{"compound": "Ca9Ge2S8", "space_group": "Cm", "method": "HSE06", "calculated least direct gap [eV]": 1.03, "calculated band gap with spin-orbit coupling [eV]": 0.99}
{"compound": "CuNbP₂O₈", "space_group": "P2₁/m", "system": "at a temperature of 600 K", "method": "r²SCAN", "median free path (heat carriers) [nm]": 12, "median speed (heat carriers) [km/s]": 2.6, "median lifetime (heat carriers) [ps]": 4.0}
{"compound": "Zr₂HfSiC₄", "space_group": "P3m1", "system": "at a pressure of 2.5 GPa", "method": "HSE06", "volume [Å³ per atom]": 14.5}
{"compound": "CaPmCuSe3", "space_group": "P21/m", "method": "HSE06", "remark": "4f levels left out", "calculated band gap [eV]": 1.27}